{"compound": "FeTlI₃", "space_group": "Pnma", "method": "r2SCAN+U+rVV10", "shear modulus G [GPa]": 12.2, "modulus of elasticity [GPa]": 31.2, "Poisson ratio": 0.28, "density [g/cm3]": 6.31, "bulk modulus −V(∂P/∂V) [GPa]": 23.6, "universal anisotropy": 0.58}
{"compound": "Pd15P2", "space_group": "R-3", "method": "r2SCAN meta-GGA", "shear modulus G [GPa]": 28.8, "modulus of elasticity [GPa]": 81.5, "Poisson ratio": 0.42, "density [g/cm3]": 10.8, "bulk modulus −V(∂P/∂V) [GPa]": 162, "universal anisotropy": 3.5}
{"compound": "C₁₂H₁₀CdN₂O₈", "space_group": "P2/c", "method": "r2SCAN+rVV10", "shear modulus G [GPa]": 10.3, "modulus of elasticity [GPa]": 27.2, "Poisson ratio": 0.32, "density [g/cm3]": 2.20, "bulk modulus −V(∂P/∂V) [GPa]": 23.0, "universal anisotropy": 2.3}
{"compound": "MnDyGe", "space_group": "Pnma", "method": "r2SCAN meta-GGA", "shear modulus G [GPa]": 51}
{"compound": "Cr₃ScMg₂Se₈", "space_group": "R3̄m", "method": "r2SCAN meta-GGA", "shear modulus G [GPa]": 26.4, "modulus of elasticity [GPa]": 70.1, "Poisson ratio": 0.33, "density [g/cm3]": 4.60, "bulk modulus −V(∂P/∂V) [GPa]": 68.0, "universal anisotropy": 0.75}
{"compound": "YSr₅Te₆", "space_group": "C2/m", "method": "r2SCAN+rVV10", "shear modulus G [GPa]": 25.5, "modulus of elasticity [GPa]": 63.4, "Poisson ratio": 0.24, "density [g/cm3]": 5.09, "bulk modulus −V(∂P/∂V) [GPa]": 41.0, "universal anisotropy": 1.3}
{"compound": "Cr₃P", "space_group": "I4̄", "method": "r2SCAN meta-GGA", "shear modulus G [GPa]": 93, "modulus of elasticity [GPa]": 217}
{"compound": "V4C3As", "space_group": "P63/mmc", "method": "r2SCAN meta-GGA", "shear modulus G [GPa]": 162, "modulus of elasticity [GPa]": 401, "Poisson ratio": 0.24, "density [g/cm3]": 6.35, "bulk modulus −V(∂P/∂V) [GPa]": 257, "universal anisotropy": 0.08}